First-principles data

- crystalline Ta<sub>3</sub>Ni–a-ZrO<sub>2</sub> interface, with 2 O/nm² at the interface: r²SCAN with HSE06 band edges (remark: a learned potential made the glass; doubtful) φ<sub>Bp</sub> 4.135 eV
- crystalline Sc–a-HfO<sub>2</sub> interface: r²SCAN with HSE06 band edges (remark: a learned potential made the glass; doubtful) φ<sub>Bp</sub> 4.547 eV
- a-Si<sub>0.8</sub>Sc<sub>0.2</sub>O<sub>1.9</sub> in contact with 4H-SiC: r²SCAN with hybrid band edges (remark: a learned potential made the glass) valence band lineup (4H-SiC measured from Si<sub>0.8</sub>Sc<sub>0.2</sub>O<sub>1.9</sub>) 3.03 eV
- a-Mg<sub>0.8</sub>Si<sub>0.2</sub>O<sub>1.2</sub> in contact with 4H-SiC: r²SCAN with hybrid band edges (remark: a learned potential made the glass) valence band lineup (4H-SiC measured from Mg<sub>0.8</sub>Si<sub>0.2</sub>O<sub>1.2</sub>) 3.097 eV
- CaRe–a-Al<sub>2</sub>O<sub>3</sub> interface: r²SCAN with HSE06 band edges (remark: a learned potential made the glass; doubtful) φ<sub>Bp</sub> 5.102 eV
- Sn<sub>3</sub>Ru–a-SiO<sub>2</sub> interface: r²SCAN with HSE06 band edges (remark: a learned potential made the glass; doubtful) φ<sub>Bp</sub> 4.785 eV
- NbZr–a-Al<sub>2</sub>O<sub>3</sub> interface: r²SCAN with HSE06 band edges (remark: a learned potential made the glass; doubtful) φ<sub>Bp</sub> 4.58 eV
- crystalline NbN–a-HfO<sub>2</sub> interface, with 7 O/nm² at the interface: r²SCAN with HSE06 band edges (remark: a learned potential made the glass; doubtful) φ<sub>Bp</sub> 2.716 eV
- crystalline TiWC<sub>2</sub>–a-HfSiO<sub>4</sub> interface, with 2 O/nm² at the interface: r²SCAN with HSE06 band edges (remark: a learned potential made the glass; doubtful) φ<sub>Bp</sub> 3.353 eV
- TiSe<sub>2</sub>/1L-Bi<sub>2</sub>Te<sub>3</sub> junction: r²SCAN+rVV10 with HSE06 band edges (remark: this method failed a lab check: a barrier's change between two contacts, against spectra) φ<sub>Bp</sub> 0.373 eV
- crystalline ScTaN2 on amorphous Al2O3 with 7 O/nm² between them: r²SCAN with HSE06 band edges (remark: a learned potential made the glass; doubtful) φ<sub>Bp</sub> 3.352 eV
- P63/mmc Zr(10-10) on Pm-3m CsPbF3(100): r²SCAN+rVV10 with HSE06 band edges (remark: this method failed a lab check: a barrier's change between two metals on one substrate) φ<sub>Bp</sub> 0.99 eV
- crystalline Y on amorphous HfO2 with 7 O/nm² between them: r²SCAN with HSE06 band edges (remark: a learned potential made the glass; doubtful) φ<sub>Bp</sub> 4.71 eV
- a-Sr<sub>0.8</sub>Si<sub>0.2</sub>O<sub>1.2</sub> in contact with Si: r²SCAN with hybrid band edges (remark: a learned potential made the glass; this method failed its lab check) valence band lineup (Si measured from Sr<sub>0.8</sub>Si<sub>0.2</sub>O<sub>1.2</sub>) 2.625 eV
- crystalline W<sub>3</sub>Ti–a-HfO<sub>2</sub> interface, with 7 O/nm² at the interface: r²SCAN with HSE06 band edges (remark: a learned potential made the glass; doubtful) φ<sub>Bp</sub> 3.689 eV
- a-Sm<sub>0.6</sub>Ti<sub>0.4</sub>O<sub>1.7</sub> in contact with GaN: r²SCAN with hybrid band edges (remark: a learned potential made the glass; 4f levels left out) valence band lineup (GaN measured from Sm<sub>0.6</sub>Ti<sub>0.4</sub>O<sub>1.7</sub>) 0.959 eV